Calculated properties

Crystal & Space group & Functional & Result \\
\hline
Co3Te8 & #148 & DFT (r2SCAN) & conventional cell volume (hexagonal axes) 775.2 Å³; number of atoms in the cell 33 \\
hafnium oxysulfide & #198 & DFT (r2SCAN) & unit-cell volume 181.4 Å³; number of atoms in the cell 12 \\